Ti3LiN4 in Cmmm; r2SCAN; L*: 66; CIELAB red-green coordinate a*: -3; CIELAB b*: -5; CIELAB chroma: 6
Rh2MgAs in P4/mmm; r2SCAN; L*: 79; CIELAB red-green coordinate a*: 0.00; CIELAB b*: -5; CIELAB chroma: 5
ZnAu2Zr in Fm-3m; r2SCAN; L*: 74; CIELAB red-green coordinate a*: -3; CIELAB b*: 1; CIELAB chroma: 3
Y4HfPd15 in P4/mmm; r2SCAN; L*: 78; CIELAB red-green coordinate a*: 0.00; CIELAB b*: -7; CIELAB chroma: 7